First-principles data

CuGeAsS in Pca21, neutral S vacancy
functional: r²SCAN
change of the net moment by a vacancy: 0.00 μB

HgAg2GeTe2Se2 in No. 5, neutral vacancy on the Se sublattice
functional: r²SCAN+rVV10
change of the net moment by a vacancy: 0.00 μB

YGd3O6 in No. 148, neutral vacancy on the O sublattice
functional: r²SCAN
change of the net moment by a vacancy: 0.00 μB

ZrMnLu2O6 in No. 14, neutral vacancy on the O sublattice
functional: r²SCAN+U
change of the net moment by a vacancy: 0.00 μB

Bi3Sr5O in No. 62, neutral vacancy on the Sr sublattice
functional: r²SCAN
change of the net moment by a vacancy: 0.00 μB

marcasite LiO2 in No. 58, neutral vacancy on the Li sublattice
functional: r²SCAN
change of the net moment by a vacancy: 0.73 μB

KAg2SbS4 in I-42m, neutral S vacancy
functional: r²SCAN
change of the net moment by a vacancy: 0.00 μB

NiMnP2O7 in C2, neutral O vacancy
functional: r²SCAN+U
change of the net moment by a vacancy: 0.00 μB